{"formula": "orthorhombic ordered Hg0.75Cd0.25Te", "sg": "Pmn21", "case": "at 300 K", "xc": "r2SCAN+rVV10", "κ_lat [W m⁻¹ K⁻¹]": 0.42, "k_L (no isotope scattering) [W m⁻¹ K⁻¹]": 0.42, "lattice thermal conductivity of a polycrystal with 100 nm grains [W m⁻¹ K⁻¹]": 0.36, "phonon thermal diffusivity D_ph [mm²/s]": 0.36, "isochoric volumetric heat capacity [MJ/(m³ K)]": 1.17, "C_v-weighted anharmonic phonon linewidth as % of frequency": 7.5}
{"formula": "HoCu2Ge2", "sg": "I4/mmm", "xc": "DFT-r2SCAN", "DOS at the Fermi level [per eV per atom]": 0.21}